First-principles data

crystal  space group  theory  result
cubic Sc<sub>4</sub>CuAl<sub>12</sub>  Im-3m, #229  r2SCAN meta-GGA  volume of the conventional unit cell (34 atoms) 578.3 Å³; volume per atom 17.01 Å³
K2 O8 S1 Se1  P1, #1  GGA-PBEsol  volume of the conventional unit cell (Z = 1) 200.6 Å³; volume per atom 16.72 Å³
monoclinic SrZrSbPO<sub>8</sub>  Cm, #8  GGA-PBEsol  volume of the conventional unit cell (Z = 2) 359.3 Å³
orthorhombic VTiTaC<sub>3</sub>  Imm2, #44  rev-vdW-DF2  volume of the conventional unit cell (12 atoms) 120.4 Å³
orthorhombic TiNbPd<sub>4</sub>  Cmmm, #65  r2SCAN meta-GGA  volume of the conventional unit cell 187.0 Å³; number of formula units Z 2
Ag3 K1 Rb2 Sb2  R-3m, #166  r2SCAN meta-GGA  volume of the conventional unit cell (hexagonal axes) 801.0 Å³; number of atoms in the cell 24; volume per atom 33.38 Å³
rhombohedral CsRbH<sub>2</sub>  R-3m, #166  RPBE  volume of the conventional unit cell (hexagonal axes) 400.9 Å³; number of atoms in the cell 12
Cu2ZnSnSTeSe2  P1  rev-vdW-DF2  volume of the conventional unit cell (Z = 1) 195.9 Å³
Na2GdIO6  P21/c  r2SCAN meta-GGA  volume of the conventional unit cell 257.2 Å³; number of formula units Z 2; volume per atom 12.86 Å³
orthorhombic Au<sub>7</sub>Cu  Fmmm, #69  GGA-PBEsol  volume of the conventional unit cell 525.0 Å³; number of formula units Z 4
triclinic Na<sub>3</sub>Cu<sub>3</sub>P<sub>2</sub>Se<sub>8</sub>  P1, #1  PET-OMat-S+D3(BJ) (machine-learned potential)  volume of the conventional unit cell (16 atoms) 362.5 Å³; volume per atom 22.66 Å³
Rh2VSi  I4/mmm  GGA-PBE  volume of the conventional unit cell (8 atoms) 107.0 Å³
α-ThSi2-type calcium disilicide  -  r2SCAN meta-GGA  volume of the conventional unit cell (Z = 4) 246.2 Å³
tetragonal AlGaP<sub>2</sub>  P-4m2, #115  PET-MAD-S 1.6 (machine-learned potential)  volume of the conventional unit cell 81.58 Å³; number of formula units Z 1; volume per atom 20.40 Å³
orthorhombic ZrNb<sub>3</sub>C<sub>4</sub>  Cmmm, #65  MACE-MPA-0 (machine-learned potential)  volume of the conventional unit cell 188.7 Å³; number of formula units Z 2
monoclinic KHgBr<sub>2</sub>Cl  P2<sub>1</sub>/m, #11  r2SCAN+rVV10  volume of the conventional unit cell (Z = 2) 314.9 Å³